monoclinic C12H14CuN4O5 (C2); r2SCAN+rVV10; vibrational entropy (50 K) 40 J/(mol K); vibrational entropy (100 K) 115 J/(mol K); vibrational entropy (200 K) 256 J/(mol K); vibrational entropy (298 K) 382 J/(mol K); vibrational entropy (600 K) 709 J/(mol K); vibrational entropy (1000 K) 1037 J/(mol K)
orthorhombic TaW3 (Immm); r2SCAN; vibrational entropy (50 K) 8.4 J/(mol K); vibrational entropy (100 K) 38.8 J/(mol K); vibrational entropy (200 K) 93.2 J/(mol K); vibrational entropy (298 K) 130.0 J/(mol K); vibrational entropy (600 K) 198.0 J/(mol K); vibrational entropy (1000 K) 248.4 J/(mol K)
triclinic BiCuS (P1); r2SCAN; vibrational entropy (50 K) 28.8 J/(mol K); vibrational entropy (100 K) 58.8 J/(mol K); vibrational entropy (200 K) 100.8 J/(mol K); vibrational entropy (298 K) 128.4 J/(mol K); vibrational entropy (600 K) 179.1 J/(mol K); vibrational entropy (1000 K) 217.2 J/(mol K)
cubic Sr2NF (Fd-3m); r2SCAN; vibrational entropy (50 K) 10.4 J/(mol K); vibrational entropy (100 K) 39.2 J/(mol K); vibrational entropy (200 K) 88.8 J/(mol K); vibrational entropy (298 K) 124.0 J/(mol K); vibrational entropy (600 K) 190.4 J/(mol K); vibrational entropy (1000 K) 240.4 J/(mol K)
hexagonal La3BeInS7 (P63); r2SCAN; vibrational entropy (50 K) 42 J/(mol K); vibrational entropy (100 K) 125 J/(mol K); vibrational entropy (200 K) 270 J/(mol K); vibrational entropy (298 K) 374 J/(mol K); vibrational entropy (600 K) 572 J/(mol K); vibrational entropy (1000 K) 724 J/(mol K)
antiperovskite Sc3SnC; r2SCAN; vibrational entropy (50 K) 7.5 J/(mol K); vibrational entropy (100 K) 34.5 J/(mol K); vibrational entropy (200 K) 87.5 J/(mol K); vibrational entropy (298 K) 127.5 J/(mol K); vibrational entropy (600 K) 208.0 J/(mol K); vibrational entropy (1000 K) 270.0 J/(mol K)
tetragonal Hg3BeTe4 (I-42m); r2SCAN+rVV10; vibrational entropy (50 K) 96.8 J/(mol K); vibrational entropy (100 K) 186.4 J/(mol K); vibrational entropy (200 K) 301.6 J/(mol K); vibrational entropy (298 K) 376.0 J/(mol K); vibrational entropy (600 K) 511.2 J/(mol K); vibrational entropy (1000 K) 612.0 J/(mol K)
monoclinic SnTeSe4 (C2/m); r2SCAN+rVV10; vibrational entropy (50 K) 38.4 J/(mol K); vibrational entropy (100 K) 100.2 J/(mol K); vibrational entropy (200 K) 189.0 J/(mol K); vibrational entropy (298 K) 246.0 J/(mol K); vibrational entropy (600 K) 348.6 J/(mol K); vibrational entropy (1000 K) 424.8 J/(mol K)
CaFe2O4-type BaDy2O4; r2SCAN; vibrational entropy (50 K) 15.4 J/(mol K); vibrational entropy (100 K) 52.5 J/(mol K); vibrational entropy (200 K) 123.2 J/(mol K); vibrational entropy (298 K) 178.5 J/(mol K); vibrational entropy (600 K) 289.8 J/(mol K); vibrational entropy (1000 K) 376.6 J/(mol K)
monoclinic Sr2Cu2ZrS5 (C2/m); r2SCAN; vibrational entropy (50 K) 37 J/(mol K); vibrational entropy (100 K) 114 J/(mol K); vibrational entropy (200 K) 242 J/(mol K); vibrational entropy (298 K) 331 J/(mol K); vibrational entropy (600 K) 498 J/(mol K); vibrational entropy (1000 K) 624 J/(mol K)
tetragonal AlTa2O6 (P42/mnm); r2SCAN; vibrational entropy (50 K) 8.1 J/(mol K); vibrational entropy (100 K) 32.4 J/(mol K); vibrational entropy (200 K) 93.6 J/(mol K); vibrational entropy (298 K) 150.3 J/(mol K); vibrational entropy (600 K) 281.7 J/(mol K); vibrational entropy (1000 K) 389.7 J/(mol K)
monoclinic Co(H2PO4)2·2H2O (P21/c); r2SCAN+U+rVV10; vibrational entropy (50 K) 21 J/(mol K); vibrational entropy (100 K) 69 J/(mol K); vibrational entropy (200 K) 170 J/(mol K); vibrational entropy (298 K) 258 J/(mol K); vibrational entropy (600 K) 479 J/(mol K); vibrational entropy (1000 K) 685 J/(mol K)
orthorhombic ScTi2N3 (Immm); r2SCAN; vibrational entropy (50 K) 1.2 J/(mol K); vibrational entropy (100 K) 12.0 J/(mol K); vibrational entropy (200 K) 49.8 J/(mol K); vibrational entropy (298 K) 88.8 J/(mol K); vibrational entropy (600 K) 177.0 J/(mol K); vibrational entropy (1000 K) 249.6 J/(mol K)
tetragonal ordered Cd0.5Zn0.5Se (P-4m2); r2SCAN+rVV10; vibrational entropy (50 K) 13.2 J/(mol K); vibrational entropy (100 K) 32.0 J/(mol K); vibrational entropy (200 K) 60.4 J/(mol K); vibrational entropy (298 K) 79.0 J/(mol K); vibrational entropy (600 K) 113.2 J/(mol K); vibrational entropy (1000 K) 138.4 J/(mol K)
MgMnP2O7 (C2); r2SCAN+U; vibrational entropy (100 K) 41 J/(mol K); vibrational entropy (200 K) 112 J/(mol K); vibrational entropy (298 K) 175 J/(mol K); vibrational entropy (600 K) 322 J/(mol K); vibrational entropy (1000 K) 449 J/(mol K)
Fe2VAl (Fm-3m); r2SCAN; vibrational entropy (50 K) 1.2 J/(mol K); vibrational entropy (100 K) 12.0 J/(mol K); vibrational entropy (200 K) 47.6 J/(mol K); vibrational entropy (298 K) 78.8 J/(mol K); vibrational entropy (600 K) 142.4 J/(mol K); vibrational entropy (1000 K) 192.0 J/(mol K)
tetragonal SmScSi (I4/mmm); r2SCAN; vibrational entropy (50 K) 9.6 J/(mol K); vibrational entropy (100 K) 33.0 J/(mol K); vibrational entropy (200 K) 72.6 J/(mol K); vibrational entropy (298 K) 99.9 J/(mol K); vibrational entropy (600 K) 150.3 J/(mol K); vibrational entropy (1000 K) 188.1 J/(mol K)
SnBrCl (Pnma); r2SCAN+rVV10; vibrational entropy (50 K) 27.9 J/(mol K); vibrational entropy (100 K) 62.7 J/(mol K); vibrational entropy (200 K) 108.6 J/(mol K); vibrational entropy (298 K) 137.4 J/(mol K); vibrational entropy (600 K) 189.0 J/(mol K); vibrational entropy (1000 K) 226.8 J/(mol K)
trigonal Mg3As2; r2SCAN; vibrational entropy (50 K) 13.5 J/(mol K); vibrational entropy (100 K) 49.0 J/(mol K); vibrational entropy (200 K) 111.5 J/(mol K); vibrational entropy (298 K) 156.0 J/(mol K); vibrational entropy (600 K) 239.5 J/(mol K); vibrational entropy (1000 K) 302.5 J/(mol K)
monoclinic C7H5N (Pc); r2SCAN+rVV10; vibrational entropy (50 K) 20 J/(mol K); vibrational entropy (100 K) 49 J/(mol K); vibrational entropy (200 K) 99 J/(mol K); vibrational entropy (298 K) 140 J/(mol K); vibrational entropy (600 K) 254 J/(mol K); vibrational entropy (1000 K) 370 J/(mol K)
tetragonal RbCuC2 (P4/mmm); r2SCAN; vibrational entropy (50 K) 26.4 J/(mol K); vibrational entropy (100 K) 55.6 J/(mol K); vibrational entropy (200 K) 98.0 J/(mol K); vibrational entropy (298 K) 128.0 J/(mol K); vibrational entropy (600 K) 187.6 J/(mol K); vibrational entropy (1000 K) 234.4 J/(mol K)
orthorhombic CsHoCdTe3 (Cmcm); r2SCAN+rVV10; vibrational entropy (50 K) 64.8 J/(mol K); vibrational entropy (100 K) 142.2 J/(mol K); vibrational entropy (200 K) 237.6 J/(mol K); vibrational entropy (298 K) 295.8 J/(mol K); vibrational entropy (600 K) 399.0 J/(mol K); vibrational entropy (1000 K) 475.2 J/(mol K)
infinite-layer SrFeO2; r2SCAN+U; vibrational entropy (50 K) 5.2 J/(mol K); vibrational entropy (100 K) 24.8 J/(mol K); vibrational entropy (200 K) 65.2 J/(mol K); vibrational entropy (298 K) 97.2 J/(mol K); vibrational entropy (600 K) 161.2 J/(mol K); vibrational entropy (1000 K) 210.8 J/(mol K)
triclinic YZr4O9 (P1); r2SCAN; vibrational entropy (50 K) 13 J/(mol K); vibrational entropy (100 K) 56 J/(mol K); vibrational entropy (200 K) 164 J/(mol K); vibrational entropy (298 K) 260 J/(mol K); vibrational entropy (600 K) 473 J/(mol K); vibrational entropy (1000 K) 644 J/(mol K)